| compound | space group | theory | result |
|---|---|---|---|
| NpPbTl2F8 | No. 119 | r2SCAN+U | Tl 6s orbital occupancy per atom 1.9; band center ε_6s − E_VBM of occupied Tl states -2.23 eV; Tl 6p orbital occupancy per atom 0.4; band center ε_6p − E_VBM of occupied Tl states -3.86 eV; Pb 6s orbital occupancy per atom 1.9; band center ε_6s − E_VBM of occupied Pb states -5.63 eV |
| ZnV3(P2O7)2 | P21/c | r2SCAN+U | O 2p orbital occupancy per atom 4.9; band center ε_2p − E_VBM of occupied O states -5.94 eV |
| AgYS2 | No. 166 | r2SCAN+rVV10 | Ag 4d orbital occupancy per atom 9.8; band center ε_4d − E_VBM of occupied Ag states -2.96 eV; Y 4d orbital occupancy per atom 1.7; S 3p orbital occupancy per atom 4.8; band center ε_3p − E_VBM of occupied S states -2.06 eV |
| Ga4Ru4Ca3 | No. 217 | DFT (r2SCAN) | Ru 4d orbital occupancy per atom 7.5; occupied Ru 4d band centre relative to EF -2.08 eV; Ga 4s orbital occupancy per atom 1.3; occupied Ga 4s band centre relative to EF -6.40 eV; Ga 4p orbital occupancy per atom 2.4; occupied Ga 4p band centre relative to EF -2.30 eV |
| CH3NH3SnI3 | No. 6 | r2SCAN+rVV10 | N 2p orbital occupancy per atom 3.6; band center ε_2p − E_VBM of occupied N states -10.38 eV; H 1s orbital occupancy per atom 0.5; band center ε_1s − E_VBM of occupied H states -8.23 eV; Sn 5s orbital occupancy per atom 1.9; band center ε_5s − E_VBM of occupied Sn states -6.59 eV |
| ZrHfAs | No. 62 | DFT (r2SCAN) | Hf 5d orbital occupancy per atom 3.2; occupied Hf 5d band centre relative to EF -1.90 eV; Zr 4d orbital occupancy per atom 3.1; occupied Zr 4d band centre relative to EF -1.84 eV; As 4s orbital occupancy per atom 1.4; occupied As 4s band centre relative to EF -11.89 eV |
| Au4Ag2Pd5 | No. 2 | DFT (r2SCAN) | Pd 4d orbital occupancy per atom 9.4; occupied Pd 4d band centre relative to EF -2.02 eV; Ag 4d orbital occupancy per atom 9.8; occupied Ag 4d band centre relative to EF -4.25 eV; Au 5d orbital occupancy per atom 9.7; occupied Au 5d band centre relative to EF -3.97 eV |
| AlInBeS4 | No. 82 | DFT (r2SCAN) | In 5s orbital occupancy per atom 0.9; band center ε_5s − E_VBM of occupied In states -5.54 eV; In 5p orbital occupancy per atom 1.5; Al 3p orbital occupancy per atom 1.6; S 3p orbital occupancy per atom 4.6; band center ε_3p − E_VBM of occupied S states -2.01 eV |